[r2SCAN, harmonic] La2U2O9 (P-3m1): r2SCAN first phonon gap ω_top/ω_bottom (no gap = 1) = 1, zero-point energy EZP from r2SCAN phonons = 57.0 meV atom⁻¹, vibrational contribution to the entropy at 298 K using the r²SCAN functional = 290 J/(mol K), isochoric heat capacity at 298 K from r2SCAN harmonic lattice dynamics = 264 J/(mol K)
[r2SCAN+rVV10, harmonic] RbTlSe2 (I4/mcm), element: Rb: r2SCAN first phonon gap ω_top/ω_bottom (no gap = 1) = 1.12, zero-point energy EZP from r2SCAN phonons = 18.7 meV atom⁻¹, vibrational contribution to the entropy at 298 K using the r²SCAN functional = 187.2 J/(mol K), Rb phonon band center from r2SCAN = 78 cm⁻¹, r²SCAN average force constant of rubidium = 33 N/m, RMS displacement of Rb along one axis at 0 K (r2SCAN) = 0.053 angstrom
[r2SCAN, harmonic] BaLa2O4 (P6_3/mmc, #194): r2SCAN first phonon gap ω_top/ω_bottom (no gap = 1) = 1, zero-point energy EZP from r2SCAN phonons = 42.8 meV atom⁻¹, vibrational contribution to the entropy at 298 K using the r²SCAN functional = 201.6 J/(mol K)
[r2SCAN, harmonic] NaInF4 (I4_1/amd, #141): r2SCAN first phonon gap ω_top/ω_bottom (no gap = 1) = 1, zero-point energy EZP from r2SCAN phonons = 48.6 meV atom⁻¹, vibrational contribution to the entropy at 298 K using the r²SCAN functional = 143.4 J/(mol K), isochoric heat capacity at 298 K from r2SCAN harmonic lattice dynamics = 129.0 J/(mol K)